* ScB3N4 (Imm2): rVV10 unit cell volume (Z = 2) 155.4 Å³
* Cr2GeC (chromium germanium carbide) (R-3m, rhombohedral): r2SCAN conventional cell volume (hexagonal axes) 144.8 Å³, number of atoms in the cell 12
* C4H6O2Te2 (P-1, triclinic): rVV10 cell volume V (28 atoms) 365.8 Å³
* GaInNSb (R3m, rhombohedral): PET-OMat-S (machine-learned potential) unit cell volume (hexagonal axes) 268.8 Å³, number of atoms in the cell 12, volume per atom 22.40 Å³